Calculated properties

Task: estimate the DFT-PBEsol result for cubic Lu6Co6Ni16Al in Fm-3m.
Answer: volume of the unit cell (Z = 4) 1525 Å³

Task: estimate the DFT-r2SCAN result for Os in P63/mmc.
Answer: cell volume V 28.09 Å³ and number of atoms in the cell 2

Task: estimate the DFT-HSE06 result for monoclinic Rb2Sn3Te5 in C2/m.
Answer: conventional cell volume 804.4 Å³, number of atoms in the cell 20 and volume per atom 40.22 Å³

Q: What does MACE-MPA-0 (machine-learned potential) give for trigonal SrMgZn2Si2 in P-3m1?
A: The cell volume V (6 atoms) is 119.8 Å³.

Task: estimate the r2SCAN+SOC result for tetragonal Au5In in P4/mmm.
Answer: unit cell volume (Z = 1) 109.5 Å³

Task: estimate the DFT-PBEsol result for cubic Rb2MgZnH6 in Fm-3m.
Answer: unit-cell volume 504.3 Å³ and number of formula units Z 4

Task: estimate the rigid-ion Morse (force field) result for rhombohedral LiFeSn2O6 in R3 (remark: not the ground state).
Answer: unit cell volume (hexagonal axes, 30 atoms) 329.9 Å³

Task: estimate the DFT-r2SCAN result for Cs3Al3Si20 in Pm-3n.
Answer: volume of the conventional unit cell (52 atoms) 1159 Å³

Task: estimate the DFT-PBEsol result for monoclinic NaCeP2Se6 in P21/c.
Answer: cell volume (Z = 4) 1002 Å³

Q: What does PET-OMat-S (machine-learned potential) give for Zn3Cd2S3Se2 in Cm?
A: The cell volume V is 475.9 Å³ and the number of formula units Z is 2.

Task: estimate the r2SCAN+rVV10 result for Cs2AlRe(CN)6 in Fm-3m.
Answer: volume of the conventional unit cell 1096 Å³ and number of atoms in the cell 64

Q: What does HSEsol give for orthorhombic La2NiCu3 in Pmm2?
A: The unit cell volume is 119.0 Å³ and the number of formula units Z is 1.

Task: estimate the r2SCAN+U result for monoclinic LiCo2(PO4)2 in C2.
Answer: unit cell volume (26 atoms) 344.0 Å³

Task: estimate the DFT-r2SCAN result for tetragonal SrPdN in P42/mmc.
Answer: cell volume (Z = 2) 112.3 Å³

Q: What does r2SCAN+rVV10 give for BiAu3S3 in R3c?
A: The cell volume V (hexagonal axes) is 942.9 Å³ and the number of formula units Z is 6.

Q: What does PET-OMat-S (machine-learned potential) give for hexagonal HfMn2 in P63/mmc?
A: The unit-cell volume is 168.3 Å³, the number of atoms in the cell is 12 and the volume per atom is 14.02 Å³.

Task: estimate the SevenNet-l3i5 (machine-learned potential) result for orthorhombic W2MoO9 in Cmmm.
Answer: cell volume V 375.2 Å³ and number of atoms in the cell 24

Task: estimate the DFT-r2SCAN result for tetragonal Ba2TiTaO6 in P4/mmm.
Answer: unit cell volume (10 atoms) 133.3 Å³ and volume per atom 13.33 Å³

Task: estimate the GAM result for BeZn3TeS3 in R3m.
Answer: unit cell volume (hexagonal axes, Z = 3) 515.6 Å³

Task: estimate the DFT (LDA) result for Pb8SnSiGe2 in I4/mmm.
Answer: conventional cell volume (24 atoms) 705.5 Å³

Q: What does r2SCAN+rVV10 give for monoclinic C6H14N4O4S in C2/c?
A: The volume of the conventional unit cell (116 atoms) is 958.2 Å³ and the volume per atom is 8.260 Å³.

Task: estimate the r2SCAN+rVV10 result for CoRhSe3 in R-3.
Answer: cell volume V (hexagonal axes, Z = 6) 527.1 Å³

Task: estimate the DFT-r2SCAN result for ZrCo2Ge3 in I4/mmm.
Answer: cell volume V (Z = 4) 363.5 Å³

Task: estimate the DFT (LDA) result for rhombohedral Bi3SbTe6 in R3m.
Answer: cell volume V (hexagonal axes, 30 atoms) 980.9 Å³

Task: estimate the r2SCAN+SOC result for tetragonal CaZn2WAs4 in I-42m.
Answer: unit cell volume (Z = 2) 405.7 Å³

Q: What does DFT-PBEsol give for trigonal Ir5Ru7 in P3m1?
A: The cell volume V is 163.6 Å³ and the number of formula units Z is 1.

Q: What does DFT-r2SCAN give for monoclinic Cd3Ga3Sb3SeS2 in Cm?
A: The cell volume is 664.6 Å³, the number of atoms in the cell is 24 and the volume per atom is 27.69 Å³.

Q: What does DFT-r2SCAN give for Ca2AgSi3 in Fmmm?
A: The cell volume V is 1031 Å³ and the number of atoms in the cell is 48.

Task: estimate the GAM result for La2Ge2Se in R-3m.
Answer: unit cell volume (hexagonal axes, 15 atoms) 406.9 Å³

Task: estimate the r2SCAN+rVV10 result for Tl2UO2F4 in C2/m.
Answer: unit-cell volume 311.4 Å³ and number of formula units Z 2

Q: What does DFT-r2SCAN give for hexagonal GdAuBi in P63/mmc?
A: The cell volume (12 atoms) is 318.7 Å³ and the volume per atom is 26.56 Å³.

Task: estimate the SevenNet-0 (machine-learned potential) result for trigonal Hf3TiPd12 in P-3m1.
Answer: cell volume V 255.8 Å³, number of formula units Z 1 and volume per atom 15.99 Å³